- B1 Ga1 In2 P4 [P1]: HSE06 conventional cell volume 323.3 Å³, number of atoms in the cell 16
- Zn3SSe2 [I-4m2]: HSE06 conventional cell volume 264.6 Å³, number of formula units Z 2
- sodium strontium yttrium selenide (NaSr2YSe4) [P2/m]: r²SCAN+rVV10 conventional cell volume 219.7 Å³, number of atoms in the cell 8
- millerite (NiS) [R3m]: PBE conventional cell volume (hexagonal axes, Z = 9) 249.5 Å³